Simulation summary

KTlS in P3m1 by PBEsol → volume of the conventional unit cell (Z = 1) 91.98 Å³
Ga5P4Sb in Cm by SevenNet-0 (machine-learned potential) → cell volume 442.8 Å³, number of formula units Z 2, volume per atom 22.14 Å³
PbHg3Se4 in Pmn2_1 by r2SCAN → cell volume (Z = 2) 512.2 Å³, volume per atom 32.01 Å³
geikielite (MgTiO3) in R-3 by vdW-DF-cx → volume of the conventional unit cell (hexagonal axes, Z = 6) 308.4 Å³
LuWN3 in P2_1/m by LDA → cell volume (10 atoms) 140.8 Å³
ScAlB2N4 in Pm by PBEsol → unit cell volume 70.06 Å³, number of formula units Z 1, volume per atom 8.758 Å³
MgSiO3 in Ibam by SevenNet-0 (machine-learned potential) → unit cell volume (Z = 8) 575.5 Å³, volume per atom 14.39 Å³
Ca3AgSi5 in P-62m by r2SCAN → unit cell volume (9 atoms) 189.2 Å³
ordered Mg0.5Cd0.5S in P4/mmm by PET-OMat-S (machine-learned potential) → volume of the conventional unit cell (4 atoms) 78.10 Å³, volume per atom 19.52 Å³
Sr2NbSnO6 in P4/mmm by BLYP → unit cell volume 147.5 Å³, number of formula units Z 1, volume per atom 14.75 Å³
AuGa in P2_1/m by HSE06 → conventional cell volume (Z = 2) 70.37 Å³
Sc4Pd2AgGa in R-3m by r2SCAN → volume of the unit cell (hexagonal axes) 447.1 Å³, number of formula units Z 3, volume per atom 18.63 Å³
CaHfCd4Sb4 in P2/m by PBEsol → unit cell volume (Z = 1) 261.8 Å³
Cs2PuCl6 in P-3m1 by PBEsol → unit cell volume 283.6 Å³, number of atoms in the cell 9
LaScSe3 in Pnma by PBEsol → volume of the unit cell (20 atoms) 497.0 Å³
YRu2P2 in I4/mmm by HSE06 → volume of the unit cell 153.4 Å³, number of atoms in the cell 10
RbBa2CeBr8 in P2/m by r2SCAN+U → conventional cell volume (Z = 1) 514.3 Å³
Fe4CoPdNi2 in I4mm by PET-OMat-S (machine-learned potential) → volume of the unit cell 190.3 Å³, number of formula units Z 2, volume per atom 11.90 Å³
Ga3AlN4 in P-43m by PET-OMat-S (machine-learned potential) → volume of the conventional unit cell 91.73 Å³, number of formula units Z 1, volume per atom 11.47 Å³
Ga4AlAs2Sb3 in Imm2 by r2SCAN → cell volume V 527.2 Å³, number of formula units Z 2
FePt9Sn2 in P4/mmm by r2SCAN → cell volume V (12 atoms) 189.1 Å³, volume per atom 15.76 Å³
RbRhSe2 in R3m by MS1 → cell volume (hexagonal axes) 293.2 Å³, number of formula units Z 3
NaPdF3 in Pnma by HSE06 → volume of the conventional unit cell (Z = 4) 268.2 Å³, volume per atom 13.41 Å³
ZnHg3SeTe3 in P4/mmm by PET-OMat-S (machine-learned potential) → cell volume 216.0 Å³, number of atoms in the cell 8
In3AlN4 in P3m1 by r2SCAN → volume of the unit cell 114.1 Å³, number of formula units Z 1
BaScGa2O6 in R-3 by MACE-MPA-0 (machine-learned potential) → unit cell volume (hexagonal axes, Z = 3) 474.8 Å³
ordered Ge0.5Sn0.5Te0.25S0.25Se0.5 in Cm by PBEsol → volume of the unit cell (16 atoms) 393.2 Å³, volume per atom 24.57 Å³
ZnInAlO4 in Imma by r2SCAN+rVV10 → volume of the unit cell (28 atoms) 307.2 Å³
NaU3O8 in P-62m by r2SCAN+rVV10 → conventional cell volume 172.0 Å³, number of formula units Z 1, volume per atom 14.33 Å³
Hg3SbAs2P3 in Cm by rVV10 → conventional cell volume 491.5 Å³, number of formula units Z 2
Cs2CdHfS4 in Fddd by r2SCAN+rVV10 → volume of the unit cell (64 atoms) 2113 Å³
Ta2NbC3 in Immm by MACE-MPA-0 (machine-learned potential) → unit-cell volume (Z = 2) 135.3 Å³